Calculated properties

Formula  Space group  Method  Density of states at the Fermi level [per eV per atom]
monoclinic GaCuPd  C2/m  r²SCAN  0.32
tetragonal RuCoBa2O6  I4/mmm  r²SCAN+U  0.34
Ca2GaBi4  I4/mmm  r²SCAN+rVV10  0.34
Ni8ZnGe2  C2/m  r²SCAN  0.67
Cr4Co8Al3Ge  R-3m  r²SCAN  0.46
hexagonal SnInZr4C2  P-6m2  r²SCAN  0.33
tetragonal InRh3Hf2  P4/mmm  r²SCAN  0.54
hexagonal Al2MnSc6  P-62m  r²SCAN  0.94
orthorhombic Ga11Y3  Immm  r²SCAN  0.25
tetragonal AgNi9V2  P4/mmm  r²SCAN  0.37
Ta8Nb5  P-1  r²SCAN  1.23
rhombohedral LaSrSeS  R3m  r²SCAN+rVV10  0.43
orthorhombic Al7Ni5Ca  Imm2  r²SCAN  0.49
Zr2NbSe4  C2/m  r²SCAN  0.33
tetragonal SnGa9In2  P4/mmm  r²SCAN  0.39
olivine ZnYb2S4  -  r²SCAN  0.30
tetragonal Bi2InAgBa  I-4m2  r²SCAN+rVV10  0.088
monoclinic ZnPtLa2  P2_1/m  r²SCAN  0.69
Ta2V3Mo4  C2/m  r²SCAN  0.87
GdRu4B4  I41/acd  r²SCAN  0.75
tetragonal NiCoScB2  I-4m2  r²SCAN  0.36
ZnBi  P63/mmc  r²SCAN+rVV10  0.33
cubic Be26ULa  F432  r²SCAN  0.20
tetragonal GaAu2MgLa  I-4m2  r²SCAN  0.60
rhombohedral Zn3Ni4Nb  R-3m  r²SCAN  0.61
tetragonal InCaSb  I4/mmm  r²SCAN+rVV10  0.63
rhombohedral Co3MnSi4  R3  r²SCAN  0.068
tetragonal HfMgSb  P4/nmm  r²SCAN  0.23
cubic InNiCoSc  F-43m  r²SCAN  0.36
MoPd7  I4/mmm  r²SCAN  0.78
monoclinic Al2In5Hf4  P2/m  r²SCAN  0.47
C40 TiSi2  -  r²SCAN  0.39